Computed values

Crystal  Method  Remark  Harmonic (Allen-Feldman) thermal conductivity at 100 K [W m⁻¹ K⁻¹]  Harmonic (Allen-Feldman) thermal conductivity at 150 K [W m⁻¹ K⁻¹]  Harmonic (Allen-Feldman) thermal conductivity at 200 K [W m⁻¹ K⁻¹]  Harmonic (Allen-Feldman) thermal conductivity at 250 K [W m⁻¹ K⁻¹]  Harmonic (Allen-Feldman) thermal conductivity at 400 K [W m⁻¹ K⁻¹]  Harmonic (Allen-Feldman) thermal conductivity at 500 K [W m⁻¹ K⁻¹]
a-Si:H (22 at.% H, mass density 2.140 g cm⁻³)  r2SCAN+rVV10  a learned potential made the glass; this method failed its lab check; its conductivities tend to be low  0.365  0.470  0.533  0.571  0.623  0.637